{"compound": "CuKC2", "space_group": "P4/mmm", "method": "hybrid DFT (HSE06)", "strong-absorption onset (α = 10 μm⁻¹) [eV]": 3.478, "reflectivity at 589 nm [%]": 9.006, "real part of the complex refractive index at 589 nm": 1.857, "optical constant k at λ = 589 nm": 0.000, "real part of the complex refractive index at 193 nm": 1.297, "optical constant k at λ = 193 nm": 0.494}